When AgAl₄ (space group C2/m) is calculated with DFT (PBEsol), the unit cell volume is 163.1 Å³ and the number of formula units Z is 2.
When Na₃YBr₆ (space group P2₁/c) is calculated with DFT (r2SCAN), the unit-cell volume is 592.0 Å³, the number of formula units Z is 2 and the volume per atom is 29.60 Å³.
When Na₆BiSb (space group R3̄m) is calculated with DFT (PBE), the cell volume (hexagonal axes, Z = 3) is 662.6 Å³ and the volume per atom is 27.61 Å³.
When Ga₄Se₂Te₃S (space group P1) is calculated with PET-OMat-S (machine-learned potential), the conventional cell volume is 294.3 Å³, the number of atoms in the cell is 10 and the volume per atom is 29.43 Å³.
When Al₂Pt (space group I4/mcm) is calculated with DFT (r2SCAN), the unit cell volume is 192.7 Å³, the number of formula units Z is 4 and the volume per atom is 16.06 Å³.
We ran MACE-MPA-0 (machine-learned potential) on YLuO₃ (space group P3m1) and found that its unit cell volume (5 atoms) is 66.34 Å³.
When Ni₅O₈ (space group P6₃mc) is calculated with r²SCAN+U, the unit cell volume (26 atoms) is 274.6 Å³.
When SrNi₂Ga₂ (space group I4/mmm) is calculated with hybrid DFT (HSE06) (remark: doubtful: it relaxed to a cell whose proportions differ from the given one's by over 8%), the unit cell volume is 184.8 Å³ and the number of atoms in the cell is 10.